- VMnFeIn (F-43m, no. 216): MACE-MPA-0 (machine-learned potential) formation energy 0.1 eV/atom
- C15 TaCo<sub>2</sub> (Fd-3m, no. 227): HSE06 formation energy 0.0 eV/atom